formula & symmetry & theory & mean electron effective mass [electron masses] \\
\hline
InCrTaO$_{6}$ & P4$_{2}$nm & r²SCAN+U & 4.50 \\
Ca3ZrSi2O9 & P21/c & r²SCAN & 17.00 \\